DFT results

crystal	space group	theory	remark	result
monoclinic Ni3AgAs3	Pm	r2SCAN+rVV10	-	volume of the conventional unit cell (70 atoms) 1023 Å³
tetragonal V4MoSi3	I4/mcm	SevenNet-l3i5 (machine-learned potential)	-	volume of the conventional unit cell (32 atoms) 430.8 Å³
GaNb7O12	P-1	r2SCAN meta-GGA	-	volume of the conventional unit cell 533.2 Å³; number of formula units Z 2
orthorhombic NbZr3N4	Cmmm	DFT (PBE)	-	volume of the conventional unit cell (Z = 2) 188.4 Å³
orthorhombic WRuCu2	Amm2	r2SCAN+SOC	-	volume of the conventional unit cell (16 atoms) 210.7 Å³; volume per atom 13.17 Å³
LiBiCl4	C2/m	DFT-LDA	-	volume of the conventional unit cell 286.2 Å³; number of atoms in the cell 12
orthorhombic ZnBe2S3	Imm2	HSE06 hybrid DFT	-	volume of the conventional unit cell (12 atoms) 192.0 Å³; volume per atom 16.00 Å³
Lu2O3	Ia-3	RPBE	-	volume of the conventional unit cell (Z = 16) 1170 Å³
tetragonal BaRhPdSn2	P4/nmm	r2SCAN meta-GGA	-	volume of the conventional unit cell 238.8 Å³; number of atoms in the cell 10; volume per atom 23.88 Å³
hexagonal Au2PdSn	P-6m2	DFT-LDA	-	volume of the conventional unit cell (Z = 1) 79.15 Å³
HgCd2Te2S	Imm2	r2SCAN+rVV10	-	volume of the conventional unit cell (12 atoms) 375.2 Å³
tetragonal ordered In0.8Ga0.2N	I-4m2	DFT (PBEsol)	-	volume of the conventional unit cell (20 atoms) 292.2 Å³
orthorhombic ordered Sn0.5Si0.5O2	Fmmm	rigid-ion Morse (force field)	-	volume of the conventional unit cell 1118 Å³; number of atoms in the cell 48; volume per atom 23.29 Å³
tetragonal Ag8Ge	I4/mmm	PET-OMAD-S (machine-learned potential)	-	volume of the conventional unit cell (Z = 2) 300.6 Å³; volume per atom 16.70 Å³
hexagonal ReCo3	P6_3/mmc	MS1	doubtful	volume of the conventional unit cell 88.94 Å³; number of formula units Z 2
C6H12O6	P-1	r2SCAN+rVV10	-	volume of the conventional unit cell (48 atoms) 360.5 Å³; volume per atom 7.510 Å³